Calculated properties

## tetragonal SrAu₂GaSn (space group I4̄m2)
PET-MAD-S 1.6 (machine-learned potential) results
unit cell volume (Z = 2): 235.9 Å³